DFT results

DFT-r2SCAN run on Zr3PtS [#63] finished: interband contribution to ε_2 at 3 eV = 10, interband contribution to ε_2 at 5 eV = 9.4